Simulation summary

Within HSE, rhombohedral KTl2UBr6 in No. 146 is found to have a computed E_g^dir of 3.07 eV. Within HSE, tetragonal Ba5BiAs2 in No. 140 is found to have a computed E_g^dir of 0.31 eV. trigonal ZnBe5Te6 in No. 156 was studied in HSE, where its computed E_g^dir equals 3.21 eV. Within HSE, Na2UPuTe4 in P2/m is found to have a computed E_g^dir of 0.69 eV.